DFT results

| Compound | Space group | Theory | Result |
|---|---|---|---|
| AgAuSe | Cc | r2SCAN+rVV10 | conventional cell volume (12 atoms) 296.6 Å³; volume per atom 24.72 Å³ |
| CsIn3Br4 | Cmmm | PBEsol | conventional cell volume 595.9 Å³; number of formula units Z 2; volume per atom 37.25 Å³ |
| Zr3S | I-4 | r2SCAN | conventional cell volume 623.7 Å³; number of atoms in the cell 32 |
| W3TiS6Se2 | Imm2 | GFN1-xTB (tight binding) | conventional cell volume (24 atoms) 416.2 Å³ |
| Pd(IO3)2 | Pbca | vdW-DF3-opt2 | conventional cell volume (Z = 4) 517.0 Å³ |
| YPS4 | I-4 | PET-OMAD-S (machine-learned potential) | conventional cell volume (Z = 2) 264.8 Å³; volume per atom 22.07 Å³ |
| HfAu2Mg | P4/mmm | r2SCAN+SOC | conventional cell volume 73.29 Å³; number of formula units Z 1 |
| NbC | P-6m2 | optB88-vdW | conventional cell volume 23.61 Å³; number of formula units Z 1 |
| Ba2La2O5 | Cmce | HSE06 | conventional cell volume (36 atoms) 622.1 Å³ |
| SrMoC | Cmm2 | r2SCAN | conventional cell volume (72 atoms) 1819 Å³ |
| PdPb2Sn2 | P2/c | PBE | conventional cell volume (Z = 2) 268.3 Å³ |
| Zr2TiS3Cl3 | P21/m | r2SCAN+rVV10 | conventional cell volume (18 atoms) 405.0 Å³ |